DFT results

r2SCAN+D3(BJ) run on orthorhombic Hf2ZrMoN4 (No. 47) finished: volume of the conventional unit cell = 89.99 Å³, number of atoms in the cell = 8
r2SCAN+rVV10 run on monoclinic Sn2Ge2SSe3 (No. 6) finished: volume of the conventional unit cell = 199.6 Å³, number of formula units Z = 1
r2SCAN+rVV10 run on Sc3Ni2PtBi3 (I-4m2) finished: volume of the unit cell = 372.4 Å³, number of formula units Z = 2, volume per atom = 20.69 Å³
GFN1-xTB (tight binding) run on trigonal SnGe2Si5 (No. 156) finished: conventional cell volume = 188.4 Å³, number of formula units Z = 1
HSE06 run on tetragonal Cr2NiPtN (No. 123) finished: cell volume (5 atoms) = 62.06 Å³
r²SCAN run on Ra2BiO4 (Cmmm) finished: cell volume (Z = 4) = 541.2 Å³, volume per atom = 19.33 Å³
PBEsol run on Cr6AgSe8 (R-3) finished: cell volume (hexagonal axes, Z = 3) = 776.4 Å³
r²SCAN run on Mg3Sn (Pm-3m) finished: cell volume = 88.40 Å³, number of formula units Z = 1
r²SCAN run on trigonal ZrSnCl6 (No. 163) finished: unit cell volume = 501.3 Å³, number of formula units Z = 2
r²SCAN run on CdHg2SSe2 (Cmc21) finished: unit cell volume = 674.5 Å³, number of formula units Z = 4, volume per atom = 28.11 Å³
r2SCAN+rVV10 run on Cu2ZnSiTe2Se2 (C2) finished: cell volume = 375.7 Å³, number of formula units Z = 2, volume per atom = 23.48 Å³
AM05 run on NbN (Fm-3m) finished: cell volume = 85.49 Å³, number of formula units Z = 4